First-principles data

## Pb8C7Ge (space group P3m1)
DFT-LDA results
conventional cell volume (16 atoms): 317.2 Å³
volume per atom: 19.83 Å³

## SnWO5 (space group Pm)
PET-OMat-S (machine-learned potential) results
conventional cell volume (Z = 1): 99.57 Å³

## MoAg (space group R-3m)
mBEEF results
conventional cell volume (hexagonal axes, 6 atoms): 96.10 Å³
volume per atom: 16.02 Å³

## Pb2VO2(SeO3)2Cl (space group P2_1)
RPBE results
remark: it relaxed far from the starting structure
conventional cell volume (Z = 2): 553.3 Å³